Simulation summary

CsAuCdSe$_{2}$ (space group C2/m), V$_\text{Se}$ (q = 0), 30-atom cell | mBEEF | calculated widest gap near the Fermi level: 2.369 eV | calculated gap between filled and empty levels: 2.369 eV
Y4C3 (space group I-43d) | HSE06 | calculated least direct gap: 1.14 eV | calculated band gap with spin-orbit coupling: 1.13 eV